We ran DFT (PBEsol) on Cu3Au-type PtNi3 and found that its elastic Debye temperature θD is 408.0 K.
When trigonal TiHfCN (space group P3m1) is calculated with DFT (PBEsol), the elastic Debye temperature θD is 595.4 K.